Crystal; Symmetry; Functional; Result
trigonal Al3Pt2; P-3m1; rMS-RPBEl; unit cell volume (5 atoms) 80.28 Å³
rock-salt SSr; Fm-3m; GGA-PBE; "unit cell volume 223.1 Å³; number of atoms in the cell 8"
trigonal Pb3Se5Sn3Te; P3m1; r²SCAN; unit cell volume (12 atoms) 350.6 Å³
trigonal AlO3Sn; P-31m; r²SCAN; "unit cell volume 138.1 Å³; number of atoms in the cell 10; volume per atom 13.81 Å³"
Ga4BAs4Sb; R3m; GGA-PBEsol; "unit cell volume (hexagonal axes) 657.8 Å³; number of formula units Z 3"
orthorhombic B7BeTa4; Cmm2; r²SCAN; unit cell volume (24 atoms) 222.5 Å³
monoclinic Ge2NiPd; P21/m; GGA-PBEsol; "unit cell volume 116.1 Å³; number of formula units Z 2; volume per atom 14.51 Å³"
wurtzite CdS; P63mc; r²SCAN; "unit cell volume 101.4 Å³; number of formula units Z 2"
BaZn2As2; P4/mmm; r2SCAN+rVV10; "unit cell volume 235.7 Å³; number of formula units Z 2"
rhombohedral LaSe4Y3; R-3m; r2SCAN+rVV10; unit cell volume (hexagonal axes, 24 atoms) 593.3 Å³
L12 Pt3Ti; Pm-3m; rSCAN; "unit cell volume 60.40 Å³; number of atoms in the cell 4"
rhombohedral CSi8Sn; R3m; LDA; unit cell volume (hexagonal axes, Z = 3) 561.6 Å³